According to r²SCAN, Y$_{3}$GaAlSb$_{5}$ (space group R3m) has a unit cell volume (hexagonal axes, Z = 3) of 1093 Å³ and a volume per atom of 36.44 Å³.
According to WC, ZrWSi (space group P3m1) has a conventional cell volume of 53.58 Å³ and a number of formula units Z of 1.
According to PBEsol, Mn$_{2}$ZrSe$_{4}$ (space group P$\bar{1}$) has a unit-cell volume (7 atoms) of 140.7 Å³.
At the rev-vdW-DF2 level, RbLiHgSe$_{2}$ (space group I$\bar{4}$m2) shows a unit cell volume of 268.3 Å³ and a number of formula units Z of 2.
According to revTPSS, PbCdSSe (space group R3m) has a unit-cell volume (hexagonal axes, 12 atoms) of 293.3 Å³.
According to PBEsol, AlBN$_{2}$ (space group P$\bar{4}$m2) has a unit cell volume (Z = 2) of 64.14 Å³.
At the r²SCAN+D3(BJ) level, In$_{2}$Ga$_{2}$SSe$_{3}$ (space group Pm) shows a unit cell volume (8 atoms) of 209.3 Å³.
At the r²SCAN level, MnGe$_{2}$ (space group I4/mcm) shows a unit cell volume (Z = 4) of 182.4 Å³.
According to PBEsol, KScSeTe (space group R3m) has a cell volume V (hexagonal axes, 12 atoms) of 338.8 Å³ and a volume per atom of 28.24 Å³.
According to PBEsol, CoMn$_{2}$NbO$_{6}$ (space group P1) has a cell volume V of 104.4 Å³ and a number of atoms in the cell of 10.
At the PBE level, SiSn (space group P63mc) shows a unit cell volume of 111.6 Å³, a number of formula units Z of 2 and a volume per atom of 27.90 Å³.
According to r²SCAN, Ni$_{2}$FeS$_{3}$ (space group Pmmn) has a unit-cell volume (12 atoms) of 209.9 Å³.
According to PBEsol, Tl$_{2}$Te$_{5}$ (space group I4/m) has a unit-cell volume of 467.9 Å³, a number of atoms in the cell of 14 and a volume per atom of 33.42 Å³.
According to MACE-MPA-0+D3(BJ) (machine-learned potential), Ag$_{4}$Zn$_{2}$Si$_{2}$S$_{5}$O$_{3}$ (space group P1) has a cell volume of 279.6 Å³ and a number of formula units Z of 1.
At the PBEsol level, Sc$_{2}$NbSi$_{2}$ (space group P4/mbm) shows a cell volume V of 174.2 Å³, a number of formula units Z of 2 and a volume per atom of 17.42 Å³.
At the r²SCAN level, La3Ru2Rh4Ga9 (space group Cmmm) shows a conventional cell volume of 642.6 Å³ and a number of formula units Z of 2.
According to r²SCAN, Cu$_{4}$In$_{3}$Bi (space group Pmm2) has a volume of the conventional unit cell of 153.2 Å³ and a number of formula units Z of 1.
According to PBEsol, CdCu$_{2}$S$_{2}$ (space group I4/mmm) has a unit cell volume of 161.6 Å³, a number of atoms in the cell of 10 and a volume per atom of 16.16 Å³.
At the PET-OMat-S+D3(BJ) (machine-learned potential) level, InAl$_{2}$S$_{3}$ (space group C2/m) shows a volume of the conventional unit cell (Z = 4) of 559.1 Å³.
At the PBEsol level, NiRh$_{3}$ (space group I4/mmm) shows a volume of the unit cell (8 atoms) of 102.5 Å³.
At the PBEsol level, In$_{4}$B$_{4}$P$_{2}$SbAs$_{5}$ (space group I$\bar{4}$2m) shows a cell volume (32 atoms) of 640.8 Å³.
According to PBE, In$_{2}$GaAlSe$_{4}$S$_{2}$ (space group P1) has a volume of the unit cell of 228.5 Å³ and a number of atoms in the cell of 10.
According to MACE-MPA-0 (machine-learned potential), GeSi$_{2}$ (space group P3m1) has a conventional cell volume of 257.0 Å³ and a number of formula units Z of 4.
According to r²SCAN+rVV10, Pb$_{2}$MnTe$_{4}$ (space group R$\bar{3}$m) has a cell volume (hexagonal axes) of 665.1 Å³ and a number of atoms in the cell of 21.
At the HSE06 level, CaY2Te4 (space group P2/m) shows a unit cell volume of 243.3 Å³ and a number of formula units Z of 1.
According to r²SCAN, NaBePO4 (space group No. 82) has a unit cell volume (14 atoms) of 159.9 Å³ and a volume per atom of 11.42 Å³.
At the PET-OMAD-S (machine-learned potential) level, ZrNbN$_{2}$ (space group R$\bar{3}$m) shows a volume of the conventional unit cell (hexagonal axes, Z = 3) of 133.3 Å³.
According to r²SCAN+rVV10, K$_{2}$AgPBr$_{6}$ (space group Fm$\bar{3}$m) has a unit cell volume of 1188 Å³ and a number of atoms in the cell of 40.
According to PET-MAD-S 1.6 (machine-learned potential), HfRh$_{2}$Al$_{5}$ (space group I4/mmm) has a unit-cell volume (16 atoms) of 244.6 Å³.
According to PET-OMAD-S (machine-learned potential), Sc$_{4}$Ti$_{4}$Si$_{3}$Ge (space group I4mm) has a cell volume V (24 atoms) of 424.1 Å³.
At the SevenNet-l3i5 (machine-learned potential) level, RhCu (space group Amm2) shows a volume of the unit cell of 157.5 Å³ and a number of formula units Z of 6.
At the vdW-DF3-opt1 level, CdAg (space group P4/nmm) shows a cell volume V of 74.34 Å³ and a number of formula units Z of 2.